First-principles data

Formula; Space group; System; Method; Result
Sc8CO3S3; R-3m; -; DFT (r2SCAN); g(E_F) 0.39 per eV per atom
IrSiSe; P21/c; (001) surface, ending in Se over Si, from the bulk band edges; hybrid DFT (HSE06); surface EA 4.1 eV